DFT results

According to ensemble Monte Carlo (on r²SCAN's valleys corrected by HSE06), Zn$_{2}$SrN$_{2}$ (space group P-3m1) has a drop in electron drift velocity from its peak to its value at twice the peak field of 39 %, an electron v$_{d}$,max of 2.77 10⁷ cm/s, a field strength at which the electron drift velocity rises to 90% of its maximum of 80 kV/cm, a MC-simulated electron mobility μ$_{n}$ along the applied field of 1000 cm²/(V s), an electron peak-velocity field of 110 kV/cm and an average carrier energy for electrons under a 100 kV/cm applied field of 0.280 eV.